## Ge₁₉Rh₃₀Sc₆ in Pm
r²SCAN results
unit-cell volume: 849.8 Å³
number of formula units Z: 1
volume per atom: 15.45 Å³

## As₇BiSe₁₂ in Pm
r2SCAN+D3(BJ) results
unit-cell volume: 507.7 Å³
number of atoms in the cell: 20

## RhSnZn in P4/nmm
r²SCAN results
conventional cell volume: 100.8 Å³
number of atoms in the cell: 6

## As₂Mo in I4/mmm
PBE+D3(BJ) results
cell volume V (6 atoms): 94.13 Å³
volume per atom: 15.69 Å³

## HfO₅Te in P1̄
r2SCAN+D3 results
unit cell volume: 166.2 Å³
number of formula units Z: 2
volume per atom: 11.87 Å³

## HSb in Ama2
r2SCAN+D3(BJ) results
unit cell volume (Z = 4): 163.3 Å³

## AgAsSr in P6₃/mmc
PBE0 results
unit cell volume: 149.7 Å³
number of atoms in the cell: 6
volume per atom: 24.96 Å³

## Pd₃Sc₇ in P6₃mc
r²SCAN results
unit cell volume (Z = 2): 432.2 Å³

## V5B6 in I41/amd
r²SCAN results
unit-cell volume (Z = 4): 379.3 Å³

## Ba₃N₆Pa₂Sr in C2/m
r²SCAN results
unit cell volume (24 atoms): 455.5 Å³

## HfSb₄Sc₂Ti₄Zr in Amm2
MS0 results
conventional cell volume (24 atoms): 491.1 Å³

## BCU in Cmcm
GGA-PBEsol results
volume of the unit cell (12 atoms): 138.1 Å³

## Al₂S₄Sr in I422
r²SCAN results
conventional cell volume: 330.9 Å³
number of atoms in the cell: 14

## FePdSe₄ in P2₁/c
PET-OMat-S (machine-learned potential) results
volume of the unit cell (Z = 2): 218.4 Å³

## zinc-blende GeSi in F4̄3m
rev-vdW-DF2 results
unit cell volume (8 atoms): 176.2 Å³

## tetragonal TlInSe2 in I4/mcm
r²SCAN results
volume of the conventional unit cell (Z = 4): 461.6 Å³

## AlRhZn₂ in I4̄m2
TM results
unit-cell volume (Z = 2): 108.2 Å³

## AlNaSe₂ in R3m
r²SCAN results
cell volume (hexagonal axes, 12 atoms): 253.6 Å³

## Br₃ClGeNa₂ in Amm2
LDA results
unit cell volume: 359.3 Å³
number of formula units Z: 2

## CoKS₂ in Cmcm
r²SCAN results
unit cell volume: 370.1 Å³
number of atoms in the cell: 16

## AsGaIn₅P₂Sb₃ in Pm
GGA-PBE results
unit cell volume: 369.1 Å³
number of atoms in the cell: 12
volume per atom: 30.76 Å³

## CHf₂Sn MAX phase in P6₃/mmc
SCAN results
unit cell volume: 135.7 Å³
number of atoms in the cell: 8
volume per atom: 16.96 Å³

## CSiY₃ in Pm3̄m
MACE-MPA-0 (machine-learned potential) results
cell volume V: 110.7 Å³
number of atoms in the cell: 5
volume per atom: 22.13 Å³

## Zr2AuC in P63/mmc
TM results
unit cell volume (Z = 2): 133.8 Å³